When HfVC (space group Fmmm) is calculated with PBEsol+DMFT, the electronic specific heat coefficient C_el/T is 5.505 mJ/(mol K²).
We ran r²SCAN on BaCu5AuP2 (space group P4/mmm) and found that its energy above hull (E_hull) is 0.0 meV/atom, its cohesive energy (E_coh) is 3.94 eV/atom, its total density of states (TDOS) at E_F is 0.22 per eV per atom, its band-structure Sommerfeld coefficient γ_band is 4.77 mJ/(mol K²), its mass density is 7.83 g/cm3 and its formation enthalpy with spin-orbit coupling is -0.417 eV/atom.
When Au2InGe (space group Pmmn) is calculated with r²SCAN, the energy above hull (E_hull) is 44 meV/atom, the cohesive energy (E_coh) is 3.38 eV/atom, the total density of states (TDOS) at E_F is 0.29 per eV per atom, the band-structure Sommerfeld coefficient γ_band is 2.72 mJ/(mol K²), the mass density is 11.64 g/cm3 and the formation enthalpy with spin-orbit coupling is -0.111 eV/atom.
When Mg2ZrAu (space group P3) is calculated with PET-OMat, harmonic, on a structure that the potential relaxed and DFT didn't, the upper edge divided by lower edge of the lowest-frequency gap in the phonon spectrum computed with a machine-learning force field (1 without a gap) is 1, the vibrational zero-point energy calculated with a machine learning force field is 27.9 meV/atom and the S_vib (298 K, MLIP) is 150.0 J/(mol K).
We ran r²SCAN on lanthanum oxytelluride (La2O2Te) (space group I4/mmm) and found that its vibrational entropy at 50 K is 20.0 J/(mol K), its vibrational entropy at 100 K is 56.5 J/(mol K), its vibrational entropy at 200 K is 115.0 J/(mol K), its vibrational entropy at 298 K is 157.5 J/(mol K), its vibrational entropy at 600 K is 239.0 J/(mol K) and its vibrational entropy at 1000 K is 301.5 J/(mol K).
We ran PBEsol+DMFT on FeIr3 (space group P2/m) and found that its electronic specific heat coefficient C_el/T is 24.640 mJ/(mol K²).
When AuGaAl (space group F-43m) is calculated with r²SCAN, the energy above hull (E_hull) is 3 meV/atom, the cohesive energy (E_coh) is 3.64 eV/atom, the total density of states (TDOS) at E_F is 0.28 per eV per atom, the band-structure Sommerfeld coefficient γ_band is 1.98 mJ/(mol K²), the mass density is 8.90 g/cm3 and the formation enthalpy with spin-orbit coupling is -0.391 eV/atom.
We ran r²SCAN on CoNi2Ga4 (space group I4/mmm) and found that its energy above hull (E_hull) is 84 meV/atom, its cohesive energy (E_coh) is 3.90 eV/atom, its total density of states (TDOS) at E_F is 0.40 per eV per atom, its band-structure Sommerfeld coefficient γ_band is 6.58 mJ/(mol K²) and its mass density is 8.19 g/cm3.